First-principles data

Q: What does HSE06 hybrid DFT give for hexagonal LiSi2N3 in P6_1, no. 169?
A: The energy of formation is -1.17 eV/atom.

Q: What does r2SCAN+U+rVV10 give for triclinic Ba16CaMn7I48 in P-1, no. 2?
A: The energy of formation is -1.72 eV/atom.